We ran r2SCAN with HSE06 band edges on interstitial Mo in diamond cubic Si (space group Fd-3m) (in the growth that favours it most) and found that its formation energy (E_F = E_g/2) is 3.71 eV.

We ran r²SCAN on Ti2Au3Zn3 (space group R3m) and found that its bandgap calculated with spin–orbit coupling (SOC) is 0.00 eV.

We ran r2SCAN+U on Na2Mn2O3 (space group P4_32_12) and found that its modulus of rigidity is 26.2 GPa, its modulus of elasticity is 70.2 GPa, its Poisson's ratio is 0.34, its crystal density is 3.59 g/cc, its hydrostatic bulk modulus is 72.8 GPa and its universal anisotropy factor A_U is 0.41.

We ran HSE06 on gamma-manganous sulfide (space group P6_3mc) and found that its calculated energy band gap is 3.88 eV.

When BaMnBr6 (space group C2/c) is calculated with r2SCAN+U+rVV10, the density of states effective mass for electrons is 0.94 m0, the effective density of states for electrons at T = 300 K is 2.3e+19 cm⁻³, the energy separation to the next conduction band of the same spin is 0.08 eV, the opposite-spin CB edge relative to the overall CB minimum is 2.46 eV, the effective mass (holes) is 2.3 m0 and the DOS effective mass m*_DOS (holes) is 3.1 m0.

We ran r²SCAN on Pr4O4Se3 (space group Amm2) (at 300 K) and found that its median mean free path Λ of thermal energy carriers is 22 nm, its κ-weighted median phonon speed is 2.2 km/s and its median lifetime of heat-carrying phonons is 11 ps.

We ran r2SCAN+rVV10 on BaSn3Te4 (space group Cmmm) and found that its energy above the convex hull is 63 meV per atom, its E_coh is 3.51 eV atom⁻¹, its crystal density is 5.99 g/cc and its formation energy with SOC is -0.666 eV atom⁻¹.

When p-type transport in BiInO2 (space group P6_3/mmc) is calculated with r2SCAN + SOC (remark: The undoped crystal's own electrons and holes change the coefficient by 10 μV/K or more up to 10²¹ per cm³ at 300 K, up to 10²¹ at 600 K and up to 10²¹ at 900 K, and the second set's often at heavier doping and lower temperature too. Those values, of which some even have their sign reversed, hang on the overlap, and on giving electrons and holes the same relaxation time. r2SCAN can close a real gap), the (PF/τ)_max (300 K) is 0.013 ×10¹⁰ W/(m K² s), the (PF/τ)_max (600 K) is 0.055 ×10¹⁰ W/(m K² s) and the (PF/τ)_max (900 K) is 0.13 ×10¹⁰ W/(m K² s).